Simulation summary

## rhombohedral Y8GeTe3S3 [R-3m, No. 166]
r2SCAN+rVV10 results
energy above hull: 54 meV/atom
cohesive energy: 5.41 eV/atom
states at Fermi level: 0.40 per eV per atom
unenhanced Sommerfeld coefficient: 14.2 mJ/(mol K²)
density: 5.35 g/cm³
formation energy with spin-orbit coupling: -1.703 eV/atom

## tetragonal Al3Fe2(001) surface [I4/mmm, No. 139], 14.2 Å film
PBEsol+DMFT results
electronic heat capacity coefficient γ: 11.375 mJ/(mol K²)

## tetragonal Cr5Ge3 [I4/mcm, No. 140]
r²SCAN results
isochoric heat capacity (50 K): 53.6 J/(mol K)
isochoric heat capacity (100 K): 126.4 J/(mol K)
isochoric heat capacity (200 K): 175.2 J/(mol K)
isochoric heat capacity (298 K): 188.0 J/(mol K)
isochoric heat capacity (600 K): 196.8 J/(mol K)
isochoric heat capacity (1000 K): 198.4 J/(mol K)

## NbSnSSe3 [P3m1]
PBEsol+DMFT results
electronic heat capacity coefficient γ: 8.652 mJ/(mol K²)

## tetragonal ZnPt6Mn2 [P42/mnm, No. 136]
r²SCAN results
energy above hull: 47 meV/atom
cohesive energy: 5.19 eV/atom
states at Fermi level: 0.49 per eV per atom
unenhanced Sommerfeld coefficient: 10.44 mJ/(mol K²)
density: 16.77 g/cm³
formation energy with spin-orbit coupling: -0.496 eV/atom

## tetragonal Ag2BaGe2 [I4/mmm, No. 139]
r²SCAN results
isochoric heat capacity (50 K): 64.5 J/(mol K)
isochoric heat capacity (100 K): 102.0 J/(mol K)
isochoric heat capacity (200 K): 118.0 J/(mol K)
isochoric heat capacity (298 K): 121.5 J/(mol K)
isochoric heat capacity (600 K): 124.0 J/(mol K)
isochoric heat capacity (1000 K): 124.5 J/(mol K)

## rhombohedral Mg3Ca4 [R-3, No. 148]
r²SCAN results
energy above hull: 35 meV/atom
cohesive energy: 1.97 eV/atom
states at Fermi level: 0.92 per eV per atom
unenhanced Sommerfeld coefficient: 15.12 mJ/(mol K²)
density: 1.68 g/cm³

## tetragonal Ta5B2As [I4/mcm, No. 140]
r²SCAN results
energy above hull: 0.0 meV/atom
cohesive energy: 7.58 eV/atom
states at Fermi level: 0.20 per eV per atom
unenhanced Sommerfeld coefficient: 3.76 mJ/(mol K²)
density: 14.79 g/cm³
formation energy with spin-orbit coupling: -0.710 eV/atom